DFT results

Q: What does r2SCAN give for LaNiCuGa2 (space group P4/nmm)?
A: The spectral extent of optical hyperbolicity is 0.00 eV and the mean imaginary part of the interband dielectric function from 800 to 2500 nm is 37.

Task: estimate the r2SCAN result for YAgGa (space group P-6m2, hexagonal).
Answer: spectral extent of optical hyperbolicity 0.00 eV and mean imaginary part of the interband dielectric function from 800 to 2500 nm 33

Task: estimate the r2SCAN result for Zr2VRh (space group P4/mmm, tetragonal).
Answer: spectral extent of optical hyperbolicity 0.00 eV and mean imaginary part of the interband dielectric function from 800 to 2500 nm 42

Task: estimate the r²SCAN+rVV10 result for Zr2PSe2 (space group R-3m, rhombohedral).
Answer: spectral extent of optical hyperbolicity 0.29 eV and mean imaginary part of the interband dielectric function from 800 to 2500 nm 8.0

Q: What does r2SCAN give for NbVPt2 (space group P4/mmm, tetragonal)?
A: The spectral extent of optical hyperbolicity is 0.00 eV and the mean imaginary part of the interband dielectric function from 800 to 2500 nm is 33.

Task: estimate the r2SCAN result for HfPd2Zn3 (space group P6/mmm, hexagonal).
Answer: spectral extent of optical hyperbolicity 0.00 eV and mean imaginary part of the interband dielectric function from 800 to 2500 nm 34

Q: What does r2SCAN give for Lu2HfIr3 (space group P4/mmm, tetragonal)?
A: The spectral extent of optical hyperbolicity is 0.00 eV and the mean imaginary part of the interband dielectric function from 800 to 2500 nm is 35.

Task: estimate the r2SCAN result for Sc4Mg3Ag (space group P4/mmm, tetragonal).
Answer: spectral extent of optical hyperbolicity 0.00 eV and mean imaginary part of the interband dielectric function from 800 to 2500 nm 23